Calculated properties

When Ti substituting for W in NbWMn4 [F-43m] (1 in 4) is calculated with DFT (PBEsol), the mean density of states in a window of roughly ±0.4 eV centred on E$_F$ is 1.425 states/eV per atom, the spin polarization ratio near the Fermi energy is 0.84 % and the maximum local spin moment is 0.226 μ_B.

When pentatantalum trisilicide [Fmmm] is calculated with DFT (PBEsol), the mean density of states in a window of roughly ±0.4 eV centred on E$_F$ is 0.370 states/eV per atom.

When Hf$_7$Ni$_6$ [R$\bar{3}$m] (on the lattice of Ti7Ni6) is calculated with optPBE-vdW, the mean density of states in a window of roughly ±0.4 eV centred on E$_F$ is 0.851 states/eV per atom.

We ran rev-vdW-DF2 on Y2Sc4In2PN [I4/mmm] and found that its mean density of states in a window of roughly ±0.4 eV centred on E$_F$ is 0.518 states/eV per atom.

When chromium gallium carbide MAX phase is calculated with DFT-LDA, the mean density of states in a window of roughly ±0.4 eV centred on E$_F$ is 0.937 states/eV per atom.

We ran DFT (PBEsol) on HfW$_2$RuO$_8$ [Cmm2] and found that its mean density of states in a window of roughly ±0.4 eV centred on E$_F$ is 0.329 states/eV per atom, its polycrystalline shear modulus in the Voigt-Reuss-Hill approximation is 106.8 GPa, its Hill-averaged Young's modulus is 281.4 GPa, its Poisson's ratio (Hill) is 0.318, its polycrystalline longitudinal elastic wave velocity v$_l$ is 6.487 km/s and its aggregate shear-wave velocity V$_S$ is 3.354 km/s.

When a neutral Mo-site vacancy in TaNbWMo [F$\bar{4}$3m] (32-atom cell) is calculated with r2SCAN meta-GGA, the mean density of states in a window of roughly ±0.4 eV centred on E$_F$ is 0.753 states/eV per atom.

When Co substituting for Ni (site 1 of 3) in Ca2Ni3P4 [P-4m2] (1 in 12) is calculated with r2SCAN meta-GGA, the mean density of states in a window of roughly ±0.4 eV centred on E$_F$ is 0.512 states/eV per atom.

When Zr$_4$V$_4$SiGe$_3$ [Pm] is calculated with r²SCAN+SOC, the mean density of states in a window of roughly ±0.4 eV centred on E$_F$ is 0.635 states/eV per atom.

We ran r2SCAN meta-GGA on a La-on-Ba substitution (next to 3 O) in Ba$_6$IrO$_2$ [C2/m] (1 in 18) and found that its mean density of states in a window of roughly ±0.4 eV centred on E$_F$ is 0.682 states/eV per atom.

We ran SCAN on V$_2$InC [P6$_3$/mmc] and found that its mean density of states in a window of roughly ±0.4 eV centred on E$_F$ is 0.662 states/eV per atom.

When a neutral Au-on-Ag antisite in La3Au2Ag3 [P-62m] (24-atom cell) is calculated with AM05, the mean density of states in a window of roughly ±0.4 eV centred on E$_F$ is 0.749 states/eV per atom.

We ran BEEF-vdW on Ge$_2$Te$_3$ [P$\bar{3}$1m] and found that its mean density of states in a window of roughly ±0.4 eV centred on E$_F$ is 0.495 states/eV per atom.

When YZr2Ga9 [P4/mmm] is calculated with DFT-LDA (remark: doubtful), the mean density of states in a window of roughly ±0.4 eV centred on E$_F$ is 0.371 states/eV per atom.

We ran HSE06 hybrid DFT on an Au-on-Ag substitution in Ca$_2$Ag [I4/mmm] (1 in 9) and found that its mean density of states in a window of roughly ±0.4 eV centred on E$_F$ is 0.694 states/eV per atom.

When Au$_3$GaAl$_2$ [P2$_1$/m] is calculated with r2SCAN meta-GGA, the mean density of states in a window of roughly ±0.4 eV centred on E$_F$ is 0.256 states/eV per atom.